First-principles data

| crystal | space group | theory | conventional cell volume [Å³] | number of formula units Z |
|---|---|---|---|---|
| BaCaMg4Sb4 | Cmmm | DFT-r2SCAN | 592.5 | 2 |